Computed values

hexagonal LaScGe3 in P6_3/mmc; DFT (r2SCAN); mass per unit volume: 5.99 g/cm³; decomposition energy (negative if stable): 28 meV/atom; atomisation energy per atom: 4.71 eV atom⁻¹; density of states at the Fermi level: 0.51 per eV per atom
trigonal CoAg3C6N6 in P-31m; DFT (r2SCAN); mass per unit volume: 3.144 g/cm³; mean NN distance: 1.366 angstrom
CuAu2TaTe4 in P-42m; DFT (r2SCAN); mass per unit volume: 8.12 g/cm³; atomisation energy per atom: 3.76 eV atom⁻¹
triclinic TiNb2O5 in P-1; r²SCAN+U; mass per unit volume: 5.53 g/cm³; decomposition energy (negative if stable): 32 meV/atom
α-CuInSe2; DFT (r2SCAN); mass per unit volume: 5.679 g/cm³; mean NN distance: 2.473 angstrom; lattice parameter a: 5.805 angstrom; unit-cell parameter c: 11.67 angstrom; mean nearest-neighbour (NN) distance of indium for a coordination number of 4: 2.621 angstrom; vs experiment: density 5.65 g/cm³ (chalcopyrite), a = 5.785, c = 11.57 Å (chalcopyrite, 298 K)
tetragonal CaMn2Au4 in I4/mmm; DFT (r2SCAN); mass per unit volume: 11.90 g/cm³; decomposition energy (negative if stable): -10 meV/atom; atomisation energy per atom: 3.71 eV atom⁻¹; density of states at the Fermi level: 0.39 per eV per atom
hexagonal NiSi2S5 in P6_3/mmc; r²SCAN+rVV10; mass per unit volume: 2.98 g/cm³; decomposition energy (negative if stable): 296 meV/atom; atomisation energy per atom: 4.14 eV atom⁻¹; density of states at the Fermi level: 0.32 per eV per atom
cubic MnNi3N in Pm-3m; DFT (r2SCAN); mass per unit volume: 7.66 g/cm³; atomisation energy per atom: 4.54 eV atom⁻¹; density of states at the Fermi level: 0.728 per eV per atom
monoclinic Cs3RbPb4Br12 in Pm; DFT (r2SCAN); mass per unit volume: 4.979 g/cm³; mean NN distance: 3.108 angstrom; lattice parameter a: 9.791 angstrom; lattice parameter b: 4.602 angstrom; unit-cell parameter c: 16.82 angstrom; lattice parameter β (conventional cell): 90.01 degrees
orthorhombic Mo5Si2As in Fmmm; DFT (r2SCAN); mass per unit volume: 8.77 g/cm³; decomposition energy (negative if stable): 82 meV/atom; atomisation energy per atom: 5.33 eV atom⁻¹; density of states at the Fermi level: 0.83 per eV per atom
orthorhombic Nb6MoCo in Pmmm; DFT (r2SCAN); mass per unit volume: 8.847 g/cm³; mean NN distance: 2.769 angstrom; lattice parameter a: 3.242 angstrom; lattice parameter b: 6.378 angstrom; unit-cell parameter c: 6.465 angstrom; average Co-site bond length (8 nearest neighbors): 2.747 angstrom
amorphous Fe70Co16Nb14; DFT (r2SCAN) (remark: a learned potential made the glass); mass density ρm: 8.046 g/cm³; average atomic coordination: 12.705; average bond distance: 2.639 angstrom; formation energy per atom: 0.116 eV atom⁻¹
orthorhombic Ta6NbBi in Pmm2; DFT (r2SCAN); mass per unit volume: 15.30 g/cm³; atomisation energy per atom: 7.02 eV atom⁻¹; density of states at the Fermi level: 0.46 per eV per atom
hexagonal ZrTaN2 in P6_3/mmc; DFT (r2SCAN); mass per unit volume: 11.09 g/cm³; decomposition energy (negative if stable): 146 meV/atom; atomisation energy per atom: 7.32 eV atom⁻¹; density of states at the Fermi level: 0.45 per eV per atom
monoclinic Pd9Zn9Si2 in P2_1/c; DFT (PBEsol); mass per unit volume: 9.32 g/cm³; decomposition energy (negative if stable): 57 meV/atom; density of states at the Fermi level: 0.23 per eV per atom
Ta3Nb2Ru in C2/m; DFT (r2SCAN); mass per unit volume: 13.37 g/cm³; decomposition energy (negative if stable): 37 meV/atom; atomisation energy per atom: 7.36 eV atom⁻¹; density of states at the Fermi level: 0.62 per eV per atom
tetragonal HfGeO4 in I4_1/amd; r²SCAN+rVV10; mass per unit volume: 7.57 g/cm³; decomposition energy (negative if stable): 37 meV/atom; atomisation energy per atom: 6.56 eV atom⁻¹
amorphous Al0.54Y0.32Sr0.14O1.43; r²SCAN+rVV10 (remark: a learned potential made the glass); dens.: 3.97 g/cm³
SiP in P-3m1; r²SCAN+rVV10; mass per unit volume: 2.36 g/cm³; decomposition energy (negative if stable): 8 meV/atom; atomisation energy per atom: 4.35 eV atom⁻¹; vs experiment: SiP (Cmc21): density 2.4 g/cm³ (powder)
hexagonal Ti5C2S in P6_3mc; DFT (r2SCAN); mass per unit volume: 4.55 g/cm³; atomisation energy per atom: 6.14 eV atom⁻¹; density of states at the Fermi level: 0.527 per eV per atom
amorphous As49S22Sb16Se13; r²SCAN+rVV10 (remark: a learned potential made the glass); dens.: 4.49 g/cm³
Hf3TiC4 in Cmmm; DFT (r2SCAN); mass per unit volume: 10.98 g/cm³; mean NN distance: 2.269 angstrom; lattice parameter a: 6.462 angstrom; lattice parameter b: 9.136 angstrom; unit-cell parameter c: 3.236 angstrom; average Ti-site bond length (6 nearest neighbors): 2.254 angstrom
amorphous Hf78Zr12Si10 oxide; r²SCAN+rVV10 (remark: a learned potential made the glass); mass density ρm: 8.163 g/cm³; Young's modulus (Y): 135 GPa; average cation coordination number: 6.12; average bond distance: 2.072 angstrom; formation energy per atom: -3.63 eV atom⁻¹
Na2LaCu2Te4 in C2/m; r²SCAN+rVV10; mass per unit volume: 5.33 g/cm³; decomposition energy (negative if stable): 67 meV/atom; atomisation energy per atom: 3.64 eV atom⁻¹; density of states at the Fermi level: 0.38 per eV per atom
trigonal ThAg2P2 in P-3m1; DFT (r2SCAN); mass per unit volume: 8.03 g/cm³; decomposition energy (negative if stable): 2 meV/atom; atomisation energy per atom: 4.46 eV atom⁻¹
Mg3N2 in Ia-3; DFT (r2SCAN); mass per unit volume: 2.74 g/cm³; decomposition energy (negative if stable): -366 meV/atom; atomisation energy per atom: 3.86 eV atom⁻¹; vs experiment: density 2.71 g/cm³ (body-centred cubic), cohesive energy 442.96 kcal/mol (enthalpy of atomisation at 298.15 K)
amorphous Sn0.72Al0.19Ga0.09O1.86; r²SCAN+rVV10 (remark: a learned potential made the glass); mass density ρm: 6.008 g/cm³; Young's modulus (Y): 131.747 GPa; average cation coordination number: 5.531; average bond distance: 2.015 angstrom; formation energy per atom: -2.006 eV atom⁻¹
tetragonal Rb2BaTa2O7 in I4/mmm; DFT (r2SCAN); mass per unit volume: 7.03 g/cm³; decomposition energy (negative if stable): -43 meV/atom; atomisation energy per atom: 6.25 eV atom⁻¹
cubic GdRhTe in F-43m; DFT (r2SCAN); mass per unit volume: 9.19 g/cm³; decomposition energy (negative if stable): -40 meV/atom; atomisation energy per atom: 5.12 eV atom⁻¹
orthorhombic Nd2PdPb in Pmn2_1; DFT (r2SCAN); mass per unit volume: 8.88 g/cm³; decomposition energy (negative if stable): 66 meV/atom; density of states at the Fermi level: 0.30 per eV per atom
tetragonal Pb3Mg2GeV2O12 in I4_1/acd; r²SCAN+U; mass per unit volume: 6.51 g/cm³; decomposition energy (negative if stable): 15 meV/atom
K4Hg3MoS8 in P2; r²SCAN+rVV10; mass per unit volume: 4.27 g/cm³; atomisation energy per atom: 3.10 eV atom⁻¹